Computed values

With r²SCAN, we obtain for YFeIn in C2/m a molecular-field ordering temperature of 1010 K, a Curie–Weiss temperature of 868 K, a magnon energy bandwidth of 402 meV and a maximum magnon velocity of 31 km s⁻¹.
With r2SCAN+U, we obtain for Fr₂MoF₅ in P4/mmm a molecular-field ordering temperature of 84 K, a Curie–Weiss temperature of -85 K, a magnon energy bandwidth of 14 meV, a maximum magnon velocity of 9.1 km s⁻¹ and a smallest spin wave velocity of 0.12 km s⁻¹.
With r²SCAN, we obtain for RaFe2Se3 in Pm a molecular-field ordering temperature of 1320 K and a Curie–Weiss temperature of 183 K.
With r2SCAN+rVV10, we obtain for RbGeVSe₃ in P2₁/m a molecular-field ordering temperature of 883 K, a Curie–Weiss temperature of 883 K and a magnon energy bandwidth of 395 meV.
With r2SCAN+U, we obtain for BiMnNbO₅ in P1̄ a molecular-field ordering temperature of 17 K, a Curie–Weiss temperature of -12 K, a magnon energy bandwidth of 2.4 meV, a maximum magnon velocity of 1.0 km s⁻¹ and a smallest spin wave velocity of 0.11 km s⁻¹.
Calculations on Ba2SrRuO6 in Fm-3m with r²SCAN yield a molecular-field ordering temperature of 152 K, a Curie–Weiss temperature of 152 K and a magnon energy bandwidth of 69 meV.
With r2SCAN+U, we obtain for CsBa₂CoO₄ in Cmcm a molecular-field ordering temperature of 106 K, a Curie–Weiss temperature of -105 K, a magnon energy bandwidth of 14 meV and a maximum magnon velocity of 7.2 km s⁻¹.
Calculations on Ag₂PtF₈ in C2/m with r²SCAN yield a molecular-field ordering temperature of 99 K and a Curie–Weiss temperature of -101 K.
Calculations on Ba₂FeS₃ in Pnma with r²SCAN yield a molecular-field ordering temperature of 149 K and a Curie–Weiss temperature of -173 K.
Calculations on La₂CuSn in P2₁/m with r²SCAN yield a molecular-field ordering temperature of 245 K and a magnon energy bandwidth of 402 meV.
Calculations on AgTcF₅ in C2/c with r²SCAN yield a molecular-field ordering temperature of 116 K, a Curie–Weiss temperature of -114 K, a magnon energy bandwidth of 20 meV and a maximum magnon velocity of 12 km s⁻¹.
Calculations on Na₃FeS₃ in P2₁/c with r²SCAN yield a molecular-field ordering temperature of 712 K, a Curie–Weiss temperature of -750 K, a magnon energy bandwidth of 25 meV and a maximum magnon velocity of 12 km s⁻¹.